Calculated properties

According to PBE0, Hf2InC MAX phase (space group P63/mmc) has a Debye temperature of 392 K. Experiment gives it a Debye temperature of 330 K (211 MAX phase, calorimetric).

At the PET-OMAD-S (machine-learned potential) level, TiLaSi (space group P4/nmm) (remark: without LO-TO splitting) shows a highest zone-center phonon of 298 cm⁻¹.

According to DFT-r2SCAN, Al14Mg3O24 (space group Cm) has an electron effective mass of 0.41 electron masses.

According to HSE03, C10H7F2N3O (space group P-1) has a computed smallest direct gap of 4.215 eV.

According to DFT-r2SCAN, Ni2Mg2Ca3As4 (space group P-3m1) has a volume of 20.9 Å³ per atom.

At the DFT-HSE06 level, N incorporated on the S sublattice in B1 barium sulfide (remark: further charges may be stable) shows a transition level above valence band (+2/0) of 1.20 eV, a transition level below conduction band (+2/0) of 1.92 eV, a transition level above valence band (0/-1) of 2.16 eV and a transition level below conduction band (0/-1) of 0.95 eV.

At the DFT-r2SCAN level, AlNi2Ti5Zr2 (space group P4/mbm) shows an electrons per atom (filled shells, Al 3p) of 2.7 and a band centre from the Fermi level (filled shells, Al 3p) of -2.43 eV.

At the DFT-r2SCAN level, spinel CdLu2S4 (at 300 K) shows a median free path (heat carriers) of 160 nm, a median speed (heat carriers) of 2.1 km/s and a median lifetime (heat carriers) of 71 ps.

According to DFT-r2SCAN, InTiHf2 (space group P4/mmm) has a unscreened plasma energy of free electrons of 2.66 eV, a lowest plasmon of 14.46 eV, a plasmonic quality −ε1/ε2 at 633 nm of 0.08, a sunlight absorbed by an opaque piece of 40 %, a daylight through a 10 nm film of 23 % and a mean interband ε2 from 800 to 2500 nm of 48.

According to r2SCAN+rVV10, La2GeTe (space group R-3m) has a bulk modulus of 57 GPa.

According to r2SCAN+rVV10, Pb6WO12B2 (space group Cmcm) has a formation energy of -1.87 eV per atom.

According to r2SCAN+rVV10, Tl2AgPdCl6 (space group I4/m) has a states at the Fermi level of 0.17 per eV per atom.

At the DFT-r2SCAN level, half-Heusler BiCoHf (at 600 K) shows a lattice thermal conductivity of 10 W/(m K), an isotopically pure lattice thermal conductivity of 10 W/(m K), a lattice thermal conductivity in 100 nm grains of 7.3 W/(m K), a lattice thermal diffusivity of 4.7 mm²/s, an isochoric heat capacity of 2.11 MJ/(m³ K) and a heat capacity weighted anharmonic linewidth percent of frequency of 1.3.

At the OFR2 level, a neutral Ga-site vacancy (next to 7 Ga, 6 Ni and 1 Sc) in Ga7Ni5Sc (space group C2) (26-atom cell) (remark: doubtful: the average over energy may be far from the value at the Fermi level itself, and can even change the other way) shows a density of states within about 0.4 eV of the Fermi level of 0.456 states/eV per atom.

According to r2SCAN+rVV10, CsRbCdSnCl6 (space group R3) has a hole mass (harmonic mean over directions) of 0.676 m_e.

At the DFT-r2SCAN level, RhYbO3 (space group Cmcm) shows an electrons per atom (filled shells, Yb 5d) of 1.1, a band centre from the Fermi level (filled shells, Yb 5d) of -4.65 eV, an electrons per atom (filled shells, Yb 4f) of 13.1, a band centre from the Fermi level (filled shells, Yb 4f) of -1.83 eV, an electrons per atom (filled shells, Rh 4d) of 7.3 and a band centre from the Fermi level (filled shells, Rh 4d) of -2.76 eV.

At the DFT-r2SCAN level, GaAl3Sb2As2 (space group Pmm2) shows a mean distance from Sb to its 4 nearest neighbours of 2.630 Å.

According to DFT-PBEsol, Pd2Hf (space group Fddd) has a volume of 16.4 Å³ per atom.

According to DFT-r2SCAN, Cr2C (space group R-3m) has a field gradient Vzz (Cr) of -0.49 ×10²¹ V/m², a field gradient's asymmetry (Cr) of 0.00, a quadrupole coupling size (Cr) of 1.77 MHz, a highest NQR line (Cr) of 0.883 MHz, a field gradient Vzz (C) of 0.37 ×10²¹ V/m² and a field gradient's asymmetry (C) of 0.00.

According to DFT-r2SCAN, RuCuCa2O6 (space group P2_1/c) has a nearest neighbours (Ru–O) of 1.94 Å, a nearest neighbours (Cu–O) of 1.99 Å and a nearest neighbours (Ca–O) of 2.29 Å.

At the r2SCAN+rVV10 level, a (010)-oriented α-uranyl hydroxide surface (terminated by OH over O) shows a tensile surface stress averaged over directions of -0.7 N/m.

According to DFT-r2SCAN, RhFeCuS4 (space group P4_122) has an electrons per atom (filled shells, Cu 3d) of 9.6, a band centre from the valence band top (filled shells, Cu 3d) of -2.48 eV, an electrons per atom (filled shells, Fe 3d) of 6.4, a band centre from the valence band top (filled shells, Fe 3d) of -3.13 eV, an electrons per atom (filled shells, Rh 4d) of 7.8 and a band centre from the valence band top (filled shells, Rh 4d) of -2.92 eV.

According to DFT-HSE06, Bi2AgCl8 (space group P-1) has a computed band gap of 1.68 eV.

According to DFT-PBEsol, ordered CaMgSn0.5Ge0.5 (space group Imma) has a shear modulus (Hill average) of 30.33 GPa, a Young's modulus (Hill average) of 74.20 GPa, a highest zone-centre vibration of the computed cell of 287.4 cm⁻¹, an energy of mixing from CaMgSn and CaMgGe in the P4/nmm structure of 13.13 meV/atom, a Poisson's ratio (Hill average) of 0.223 and a longitudinal speed of sound in a polycrystal of 4.907 km/s.

At the PET-OMat-S (machine-learned potential) level, ordered CaZn1.5Cd0.5GaAl (space group C2) shows a formation energy of -0.29 eV per atom.

At the PET-OMat-S (machine-learned potential) level, ZrGe4SiN8 (space group R3m) shows a lowest optical phonon at the zone centre (negative if imaginary) of 77.48 cm⁻¹, a mean lattice thermal conductivity at 300 K of 4.786 W/(m K), a lattice thermal conductivity across the c axis at 300 K of 4.082 W/(m K), a lattice thermal conductivity along the c axis at 300 K of 6.193 W/(m K) and a mean lattice thermal conductivity at 300 K with a single isotope of each element of 4.873 W/(m K).

According to DFT-r2SCAN, La2C2Se (space group C2/c) has a reflectance (450 nm) of 15 %, a reflectance (550 nm) of 33 %, a reflectance (633 nm) of 56 % and a reflectance (650 nm) of 57 %.

At the DFT-r2SCAN level, In4Pt2LaSr (space group Amm2) shows a states at Fermi level with spin-orbit coupling of 0.56 per eV per atom.

At the r2SCAN+rVV10 level, Sr4SbTe2Br (space group I4/mmm) shows a computed least direct gap with spin-orbit coupling of 1.26 eV.

At the DFT-r2SCAN level, IrGaInO6 (space group P-31c) (at 300 K) shows a median free path (heat carriers) of 62 nm, a median speed (heat carriers) of 2.8 km/s and a median lifetime (heat carriers) of 22 ps.

At the DFT-r2SCAN level, Al3BaSi (space group I4mm) shows a shear modulus of 38 GPa and a Young's modulus of 95 GPa.

According to DFT-r2SCAN, In5S5Br (space group Pmn2_1) (at 300 K) has a median free path (heat carriers) of 2.5 nm, a median speed (heat carriers) of 1.2 km/s and a median lifetime (heat carriers) of 2.3 ps.